r2SCAN+U run on Cu3MgFe2O8 [C2/m] finished: net magnetization = 0.50 μB/atom
r2SCAN+rVV10 run on OsSbS [P21, No. 4] finished: net magnetization = 0.00 μB/atom